{"compound": "Ba₂CaMn₃O₉", "space_group": "Cmm2, orthorhombic", "method": "r²SCAN", "remark": "another spin order may be lower", "net moment [μB/formula unit]": 9.02}